When ErNiO₂ (space group R-3m) is calculated with PBEsol (remark: not the ground state), the unit cell volume (hexagonal axes, Z = 3) is 176.8 Å³.
When LiCo2P2 (space group I4/mmm) is calculated with r²SCAN, the unit cell volume (Z = 2) is 122.3 Å³.
We ran PBEsol+SOC on ordered Mg₀.₅Cd₀.₅Te (space group P4/mmm) and found that its volume of the unit cell is 106.1 Å³ and its number of atoms in the cell is 4.
We ran r²SCAN on BN₃Sr₃ (space group P4/mmm) and found that its unit cell volume (7 atoms) is 122.8 Å³.
When Cd₂Hg₂S₅Zn (space group I-4m2) is calculated with LDA, the conventional cell volume is 465.3 Å³ and the number of atoms in the cell is 20.
We ran MACE-MPA-0 (machine-learned potential) on V2TiZr2N5 (space group R3m) and found that its unit cell volume (hexagonal axes, 30 atoms) is 307.2 Å³ and its volume per atom is 10.24 Å³.
When BiK₂S₄Y (space group P2/m) is calculated with PET-OMAD-S (machine-learned potential), the unit cell volume is 206.3 Å³ and the number of atoms in the cell is 8.
We ran r²SCAN on InOTe₂Y (space group P4/nmm) and found that its unit-cell volume is 265.5 Å³ and its number of formula units Z is 2.
We ran MACE-MPA-0 (machine-learned potential) on GeSi₄Sn₃ (space group Amm2) and found that its conventional cell volume is 415.0 Å³ and its number of formula units Z is 2.
We ran vdW-DF3-opt2 on Be₂N₃P (space group Cmc2₁) and found that its volume of the conventional unit cell is 188.9 Å³, its number of atoms in the cell is 24 and its volume per atom is 7.871 Å³.
When Al₃BGaP₅ (space group Cm) is calculated with PBEsol, the unit cell volume (Z = 2) is 367.8 Å³.
When Ge₃PtSiTa₂W (space group Pm) is calculated with PET-OMat-S (machine-learned potential), the cell volume V is 129.5 Å³ and the number of formula units Z is 1.
When C₈H₁₄O₆Se₂ (space group P-1) is calculated with r2SCAN+D3(BJ), the unit-cell volume is 274.3 Å³ and the number of atoms in the cell is 30.
When NbO₁₀Ta₂V (space group Cm) is calculated with PET-OMat-S (machine-learned potential), the cell volume is 382.1 Å³, the number of formula units Z is 2 and the volume per atom is 13.64 Å³.
We ran GFN1-xTB (tight binding) on Ge₇Si (space group P-4m2) and found that its conventional cell volume is 192.3 Å³ and its number of formula units Z is 1.
When Al₆CuPt (space group P-6m2) is calculated with r²SCAN, the unit-cell volume is 124.4 Å³ and the number of formula units Z is 1.
We ran HSE06 on YScIn2N4 (space group P21/m) and found that its volume of the unit cell (Z = 2) is 203.1 Å³ and its volume per atom is 12.69 Å³.
When AlLaZn₃ (space group I4mm) is calculated with MACE-MPA-0 (machine-learned potential), the cell volume (Z = 2) is 203.3 Å³.
When C₂GeSi₅ (space group Cm) is calculated with PET-OMat-S (machine-learned potential), the unit cell volume is 247.9 Å³ and the number of formula units Z is 2.
When hexagonal close-packed zinc is calculated with PBE+D3, the unit cell volume (2 atoms) is 28.48 Å³ and the volume per atom is 14.24 Å³.
We ran r2SCAN+U+rVV10 on CsHg2TiI8 (space group P-1) and found that its unit cell volume is 509.4 Å³, its number of atoms in the cell is 12 and its volume per atom is 42.45 Å³.
When rutile zinc difluoride (space group P4₂/mnm) is calculated with PET-OMat-S (machine-learned potential), the volume of the unit cell is 73.36 Å³ and the number of atoms in the cell is 6.
We ran r2SCAN+U on AsMoO₅ (space group Cc) and found that its unit-cell volume (Z = 4) is 394.8 Å³.
We ran r²SCAN on Cu₄Ta (space group I4/m) and found that its unit cell volume (10 atoms) is 127.9 Å³.
We ran r2SCAN+D4 on bismuth monobromide (BiBr) (space group C2/m) and found that its conventional cell volume is 568.3 Å³ and its number of formula units Z is 8.
When BiIn₂Ni₄SbTi₄ (space group I-4) is calculated with r²SCAN, the volume of the conventional unit cell (24 atoms) is 419.0 Å³ and the volume per atom is 17.46 Å³.
When V4GaSi (space group P4/mmm) is calculated with r²SCAN, the conventional cell volume is 79.73 Å³ and the number of formula units Z is 1.
We ran PBEsol on TiW2CrN2 (space group P4mm) and found that its unit cell volume is 65.73 Å³ and its number of atoms in the cell is 6.
We ran LDA on O₂SnZn (space group Cm) and found that its volume of the unit cell (24 atoms) is 371.8 Å³.
We ran r²SCAN on ordered Cd₀.₂₅Mg₀.₇₅Se (space group Cm) and found that its cell volume is 429.7 Å³ and its number of atoms in the cell is 16.
When Ga₂N₇Sc₅ (space group C2/m) is calculated with MACE-MPA-0 (machine-learned potential), the unit cell volume (28 atoms) is 306.9 Å³.
We ran r2SCAN-L on GaPdRuZr (space group F-43m) and found that its volume of the conventional unit cell (Z = 4) is 257.4 Å³.